Within DFT-HSE06, CaSO₄ (Cmcm) is found to have a calculated bandgap of 7.55 eV.
Within DFT-PBEsol, Li₂TbAl (Fm3̄m) (remark: 4f levels left out) is found to have a calculated bandgap of 0.00 eV.
Within vdW-DF2, inverse perovskite Sc₃InC is found to have a volume of 19.8 Å³/atom.
BaAg₂Tl (C2/m) was studied in DFT-PBEsol, where its volume equals 28.0 Å³/atom.
Ba₂PdZn₃As₄ (P4̄m2) (no spin) was studied in r²SCAN+rVV10, where its crystallographic density Dx equals 6.51 g cm⁻³, its cohesive energy of the solid equals 3.40 eV per atom and its total DOS at the Fermi energy equals 0.365 per eV per atom.
Within VASP (HSE06 on PBE+U geometries), an impurity atom of arsenic in the Ga₃₀In₆N₃₆ lattice is found to have a trap level above the valence band edge of 0.5535 eV, a hole capture barrier height of 0.0847 eV, an emitted photon energy hν of 1.79 eV and a radiative electron capture rate constant of 3.30 10⁻¹³ cm³/s.
A free-standing 2D crystal of PbCdTe₂ (R3m) (2 layers) was studied in PBE+D3(BJ), where its cleaving energy equals 0.34 J/m^2.
Within DFT-HSE06, Li2HfN2 (P-3m1) is found to have a calculated bandgap of 2.95 eV.